Crystal & Symmetry & Theory & Result \\
\hline
ZrNbAg & P4/nmm & DFT-r2SCAN & nearest neighbours (Ag–Ag) 2.84 Å; nearest neighbours (Nb–Nb) 2.85 Å; nearest neighbours (Zr–Ag) 2.95 Å \\
Al1 Ni6 W1 & P4/mmm & DFT-r2SCAN & nearest neighbours (Ni–Ni) 2.51 Å; nearest neighbours (W–Ni) 2.51 Å; nearest neighbours (Ni–Al) 2.52 Å \\
Y4Ga3Al & Pmm2 & DFT-r2SCAN & nearest neighbours (Ga–Al) 2.59 Å; nearest neighbours (Ga–Ga) 2.60 Å; nearest neighbours (Y–Ga) 3.06 Å; nearest neighbours (Y–Al) 3.09 Å \\
Li4 Ni1 O6 Ta1 & C2 & r²SCAN+U & nearest neighbours (Ni–O) 1.88 Å; nearest neighbours (Ta–O) 1.96 Å; nearest neighbours (Li–O) 2.02 Å \\
C₁₆H₁₈AuCl₂NO₂ & P-1 & r²SCAN+rVV10 & nearest neighbours (H–C) 1.08 Å; nearest neighbours (C–O) 1.23 Å; nearest neighbours (N–C) 1.33 Å; nearest neighbours (C–C) 1.38 Å; nearest neighbours (C–Cl) 1.77 Å; nearest neighbours (Au–C) 2.00 Å \\
Ba2 F2 O2 Zn1 & I4/mmm & DFT-r2SCAN & nearest neighbours (Zn–O) 2.02 Å; nearest neighbours (Zn–F) 2.49 Å; nearest neighbours (Ba–O) 2.70 Å \\
B2 FeRh & Pm-3m & DFT-r2SCAN & nearest neighbours (Fe–Rh) 2.59 Å \\
Cr1 Pt9 Ta2 & P4/mmm & DFT-r2SCAN & nearest neighbours (Ta–Pt) 2.70 Å; nearest neighbours (Pt–Pt) 2.77 Å; nearest neighbours (Cr–Pt) 2.80 Å \\